Simulation summary

With DFT (PBEsol), we obtain for SrSiV2O8 (space group No. 147) a unit cell volume (12 atoms) of 159.1 Å³.
With DFT (PBEsol), we obtain for CuAsO4 (space group No. 109) a unit cell volume of 230.8 Å³ and a number of formula units Z of 4.
With r2SCAN meta-GGA, we obtain for PdSi64 (space group P-43m) a unit cell volume (Z = 1) of 1299 Å³ and a volume per atom of 19.98 Å³.
With HSE06 hybrid DFT, we obtain for Zn4As3P5 (space group No. 1) a unit cell volume (12 atoms) of 255.7 Å³.
Calculations on BaAlP2O8 (space group No. 164) with HISS+SOC yield a unit cell volume (Z = 1) of 161.0 Å³ and a volume per atom of 13.42 Å³.
With SevenNet-0 (machine-learned potential), we obtain for clausthalite (PbSe) a unit cell volume (Z = 4) of 241.0 Å³.
Calculations on Pd (space group Fm-3m) with DFT (PBE) yield a unit cell volume of 61.19 Å³, a number of atoms in the cell of 4 and a volume per atom of 15.30 Å³.
Calculations on K6Au2IBr3 (space group No. 5) with HISS yield a unit cell volume (24 atoms) of 936.3 Å³.